Compound; Space group; Theory; Unit cell volume [Å³]; Number of atoms in the cell
monoclinic C10H8BrAs3O2; No. 11; r2SCAN+D3(BJ); 621.3; 48